- orthorhombic ScPd intermetallic (space group Cmcm, no. 63): r²SCAN resistivity times mean free path along worst axis 22.7 ×10⁻¹⁶ Ω m²
- rhombohedral AgGa3(BO3)4 (space group R32, no. 155): r²SCAN resistivity times mean free path along worst axis 266 ×10⁻¹⁶ Ω m², spin polarisation of current -100 %
- Y6Pd2C (space group P21/c): r²SCAN resistivity times mean free path along worst axis 42.5 ×10⁻¹⁶ Ω m²
- Sc2MgHf (space group R-3m): r²SCAN resistivity times mean free path along worst axis 430 ×10⁻¹⁶ Ω m²
- tetragonal barium lanthanum boride (BaLaB12) (space group P4/mmm, no. 123): r²SCAN resistivity times mean free path along worst axis 34.6 ×10⁻¹⁶ Ω m²
- YVFe10Co (space group Imm2): r²SCAN resistivity times mean free path along worst axis 21.1 ×10⁻¹⁶ Ω m², spin polarisation of current 59 %
- orthorhombic copper gold germanide (Cu5Au6Ge) (space group Cmmm, no. 65): r²SCAN resistivity times mean free path along worst axis 11.8 ×10⁻¹⁶ Ω m²
- MnAu4 (space group I4/m): r²SCAN resistivity times mean free path along worst axis 11.5 ×10⁻¹⁶ Ω m², spin polarisation of current 41 %
- tetragonal Fe2TiAl intermetallic (space group P4/mmm, no. 123): r²SCAN resistivity times mean free path along worst axis 12.9 ×10⁻¹⁶ Ω m², spin polarisation of current 58 %
- monoclinic Mg3Cu4Zn2 intermetallic (space group C2/m, no. 12): r²SCAN resistivity times mean free path along worst axis 11.0 ×10⁻¹⁶ Ω m²
- La2Pt3AgAl4 (space group P-4m2): r²SCAN resistivity times mean free path along worst axis 28.8 ×10⁻¹⁶ Ω m²
- ZrNb5 (space group Cmmm): r²SCAN resistivity times mean free path along worst axis 8.50 ×10⁻¹⁶ Ω m²